Computed values

Task: estimate the PET-OMat-S (machine-learned potential) result for tetragonal V$_4$Mo$_3$Co intermetallic in P4/mmm.
Answer: elastic stiffness c44 39.99 GPa, polycrystalline Poisson's ratio ν (Hill average) 0.373, longitudinal wave speed c$_L$ in a polycrystal 5.911 km s⁻¹, v$_t$ (polycrystal) 2.663 km s⁻¹ and Θ$_D$ (elastic) 371.6 K

Task: estimate the r2SCAN result for rhombohedral NaSr$_3$SbO$_6$ in R$\bar{3}$c.
Answer: modulus of rigidity 57 GPa and Young's modulus E 144 GPa